Computed values

Task: estimate the DFT (r2SCAN) result for La2WO6 [C2/c].
Answer: c-axis hole effective mass 1.2 m_0 and hole effective mass along a* 49 m_0

Q: What does DFT (r2SCAN) give for RbTlCO3 [C2/m]?
A: The a-axis hole mass mh,a is 2.0 m_0, the b-axis hole effective mass is 2.2 m_0 and the effective mass of holes along c* is 40 m_0.

Q: What does r²SCAN+U give for Bi2ZnMnO6 [R3]?
A: The m* of holes parallel to the (001) plane is 2.5 m_0 and the c-axis hole effective mass is 4.7 m_0.

Q: What does r²SCAN+rVV10 give for TbPSe4 [P-1]?
A: The hole effective mass at 4° from the normal to the ac plane is 0.91 m_0, the hole eff. mass (12° from c) is 1.8 m_0 and the hole mass 12° off the bc-plane normal is 4.8 m_0.

Task: estimate the r²SCAN+U result for MnV(PO4)2(OH)2 [P-1].
Answer: hole eff. mass (11° from c) 1.8 m_0, hole mass 27° off the bc-plane normal 5.1 m_0 and hole effective mass at 9° from the normal to the ac plane 24 m_0

Q: What does DFT (r2SCAN) give for Al2SnS4 [Cccm]?
A: The b-axis hole effective mass is 0.37 m_0, the c-axis hole effective mass is 0.44 m_0 and the a-axis hole mass mh,a is 1.2 m_0.

Q: What does r²SCAN+rVV10 give for MgTcBr6 [P-31m]?
A: The m* of holes parallel to the (001) plane is 3.2 m_0 and the c-axis hole effective mass is 2.5 m_0.

Q: What does DFT (r2SCAN) give for Gd5O4(SeO3)2Cl3 [C2/m]?
A: The b-axis hole effective mass is 0.75 m_0.

Task: estimate the r²SCAN+rVV10 result for CrAt2 [C2/m].
Answer: mh* at 8° from [10−1] 1.2 m_0, mh* at 8° from [101] 3.6 m_0 and b-axis hole effective mass 4.6 m_0

Task: estimate the r²SCAN+rVV10 result for KTlSr2Br6 [R3].
Answer: m* of holes parallel to the (001) plane 4.8 m_0 and c-axis hole effective mass 9.9 m_0

Task: estimate the r²SCAN+U result for CuFe2(P2O7)2 [P2_1/c].
Answer: m* of holes at 9° from the a-axis 4.8 m_0, b-axis hole effective mass 4.9 m_0 and effective hole mass along a direction tilted 9° from the normal to the a–b plane 15 m_0

Q: What does DFT (r2SCAN) give for Zn2(PO4)F [C2/c]?
A: The b-axis hole effective mass is 1.6 m_0, the c-axis hole effective mass is 2.6 m_0 and the hole effective mass along a* is 6.3 m_0.

Task: estimate the r²SCAN+rVV10 result for Cs3AuTe2 [R-3c].
Answer: m* of holes parallel to the (001) plane 2.5 m_0 and c-axis hole effective mass 3.0 m_0

Task: estimate the DFT (r2SCAN) result for Hf15SiO32 [P1].
Answer: hole effective mass along a* 2.7 m_0 and b-axis hole effective mass 44 m_0

Task: estimate the DFT (r2SCAN) result for Hf2RhIrAs2 [Pm].
Answer: effective hole mass along a direction tilted 3° from the normal to the a–b plane 0.38 m_0, m* of holes at 3° from the a-axis 0.41 m_0 and b-axis hole effective mass 0.42 m_0

Task: estimate the r²SCAN+rVV10 result for CaMgBr4 [C2/m].
Answer: hole effective mass along a* 0.56 m_0, c-axis hole effective mass 3.3 m_0 and b-axis hole effective mass 3.4 m_0

Q: What does r²SCAN+rVV10 give for MnBr2F8 [P-1]?
A: The mh* at 22° from [111] is 3.7 m_0, the hole eff. mass (9° from c) is 14 m_0 and the mh* at 14° from [1−10] is 34 m_0.